First-principles data

Crystal & Symmetry & System & Theory & Result \\
\hline
orthorhombic Sr$_{2}$CuO$_{3}$ & Immm, #71 & - & r2SCAN & highest mode slope 8.9 cm-1/GPa; highest mode Gruneisen parameter 1.78; least Gruneisen parameter of modes from 50 cm-1 0.97; bulk modulus 106 GPa \\
(112)-oriented orthorhombic Ca$_{3}$Au$_{2}$Bi$_{2}$ surface & Immm, #71 & - & r2SCAN & work function 3.97 eV \\
monoclinic CsAuSe$_{3}$ & C2/c, #15 & shear strain of +2.4% between the [001] and [010] directions & PBEsol & lowest optical phonon at the zone centre (negative if imaginary) 22.48 cm⁻¹ \\
cubic ZrRhAs & F$\bar{4}$3m, #216 & - & PBEsol & lowest optical phonon at the zone centre (negative if imaginary) 196.8 cm⁻¹; mean electronic relative permittivity 16.77; long-wavelength refractive index (mean over directions) 4.095; birefringence (extraordinary less ordinary index) 0.000 \\